First-principles data

We ran PBE on Ca3Au2 [R-3] and found that its cell volume V (hexagonal axes) is 1272 Å³ and its number of formula units Z is 9.
We ran PBEsol on RbLiZn3O4 [Cm] and found that its volume of the unit cell is 225.6 Å³ and its number of atoms in the cell is 18.
We ran HSE06 on MgCdZnTe3 [Cm] and found that its cell volume (12 atoms) is 391.4 Å³ and its volume per atom is 32.62 Å³.
When Ga5AlN3P3 [P3m1] is calculated with r2SCAN, the volume of the conventional unit cell (Z = 1) is 185.3 Å³ and the volume per atom is 15.44 Å³.
We ran PET-OMat-S (machine-learned potential) on Ca2Mg3Ag [P63/mmc] and found that its unit cell volume is 313.6 Å³ and its number of atoms in the cell is 12.
We ran optB88-vdW on GeSi3O8 [P2/m] and found that its unit-cell volume (12 atoms) is 101.3 Å³.
We ran r2SCAN on RuAl7 [P2/m] and found that its unit cell volume is 121.5 Å³ and its number of formula units Z is 1.
When FeWB4 [Immm] is calculated with PBEsol, the volume of the unit cell is 98.30 Å³ and the number of atoms in the cell is 12.
We ran r2SCAN on TmNi2P2 [I4/mmm] and found that its unit cell volume is 135.5 Å³, its number of formula units Z is 2 and its volume per atom is 13.55 Å³.
We ran LDA on Bi3AsSe6 [R3m] and found that its unit-cell volume (hexagonal axes) is 772.4 Å³, its number of atoms in the cell is 30 and its volume per atom is 25.75 Å³.
We ran PBEsol on NaGaSeTe [P4mm] and found that its volume of the unit cell (4 atoms) is 93.42 Å³ and its volume per atom is 23.35 Å³.
We ran r2SCAN on CaRu2Ge2 [I4/mmm] and found that its unit cell volume (Z = 2) is 180.5 Å³ and its volume per atom is 18.05 Å³.